Q: What does DFT-PBEsol give for HgCl2 in Pnma (remark: it relaxed far from the starting structure)?
A: The heat of formation is -0.7 eV/atom.
As measured, HgCl2 (Pnma) has a formation enthalpy of -230.1 kJ/mol (298.15 K).

Task: estimate the vdW-DF3-opt1 result for Ta2Nb2GeSi in P4mm (remark: doubtful: it includes the strain energy of another functional's geometry).
Answer: heat of formation -0.4 eV/atom